First-principles data

Within DFT (r2SCAN), Ba₂Pb₂ZrO₆ [R-3] is found to have a bulk modulus of 22 GPa. LiCaIrH₆ [F-43m] was studied in MACE-MPA-0 (machine-learned potential), where its bulk modulus equals 46 GPa. Within DFT (r2SCAN), YCu₃AgBe [R3m] is found to have a bulk modulus of 118 GPa. Hf₅TaC₆ [C2/m] was studied in DFT (r2SCAN), where its bulk modulus equals 262 GPa. Sc4Te5S [C2/m] was studied in r2SCAN+rVV10, where its bulk modulus equals 43 GPa. Within DFT (r2SCAN), BaIr₄Sn₆ [I-42m] is found to have a bulk modulus of 123 GPa.